Task: estimate the DFT-r2SCAN result for La2(SeO3)3 in P-1.
Answer: shear modulus 26 GPa and modulus of elasticity 66 GPa

Measurements on Ca3AlSb3 (Pnma) find a shear modulus of 24.6 GPa (speed of sound).
Q: What does DFT-r2SCAN give for Ca3AlSb3 in Pnma?
A: The shear modulus is 27 GPa and the modulus of elasticity is 65 GPa.

Q: What does r²SCAN+U+rVV10 give for Na<sub>2</sub>MnCl<sub>6</sub> in R-3, rhombohedral?
A: The shear modulus is 10.4 GPa, the modulus of elasticity is 26.1 GPa, the Poisson's ratio σ is 0.26, the density is 2.55 g cm⁻³, the bulk modulus is 17.3 GPa and the universal anisotropic index is 0.73.

Task: estimate the DFT-r2SCAN result for MgHfN<sub>2</sub> in I4<sub>1</sub>/amd, tetragonal.
Answer: shear modulus 158 GPa and modulus of elasticity 377 GPa

Q: What does DFT-r2SCAN give for Ca2CuZn3Ga4 in P-4m2?
A: The shear modulus is 30.2 GPa, the modulus of elasticity is 78.9 GPa, the Poisson's ratio σ is 0.30, the density is 5.55 g cm⁻³, the bulk modulus is 66.5 GPa and the universal anisotropic index is 0.40.

Task: estimate the DFT-r2SCAN result for Ni3PdSi4 in P21/m.
Answer: shear modulus 79.9 GPa, modulus of elasticity 208 GPa, Poisson's ratio σ 0.30, density 6.48 g cm⁻³, bulk modulus 176 GPa and universal anisotropic index 1.7

Task: estimate the DFT-r2SCAN result for LaHf2N3 in P-3m1.
Answer: shear modulus 148 GPa and modulus of elasticity 357 GPa

Task: estimate the DFT-r2SCAN result for CsK<sub>2</sub>Cu<sub>3</sub>As<sub>2</sub> in R-3m, rhombohedral.
Answer: shear modulus 14.2 GPa and modulus of elasticity 36 GPa

Task: estimate the DFT-r2SCAN result for Ca<sub>2</sub>Pd<sub>2</sub>Zn<sub>3</sub> in C2/m, monoclinic.
Answer: shear modulus 24.7 GPa, modulus of elasticity 65.2 GPa, Poisson's ratio σ 0.32, density 5.92 g cm⁻³, bulk modulus 53.8 GPa and universal anisotropic index 1.5

Q: What does r²SCAN+rVV10 give for V<sub>7</sub>SbO<sub>20</sub> in P4/n, tetragonal?
A: The shear modulus is 42 GPa and the modulus of elasticity is 99 GPa.

Task: estimate the DFT-r2SCAN result for LaPt<sub>2</sub>Sn in P6<sub>3</sub>/mmc, hexagonal.
Answer: shear modulus 38.3 GPa, modulus of elasticity 103 GPa, Poisson's ratio σ 0.34, density 12.1 g cm⁻³, bulk modulus 100 GPa and universal anisotropic index 0.23

Task: estimate the DFT-r2SCAN result for Zr<sub>6</sub>Ni<sub>16</sub>Ga<sub>7</sub> in Fm-3m, cubic.
Answer: shear modulus 79.0 GPa, modulus of elasticity 206 GPa, Poisson's ratio σ 0.30, density 8.40 g cm⁻³, bulk modulus 176 GPa and universal anisotropic index 0.01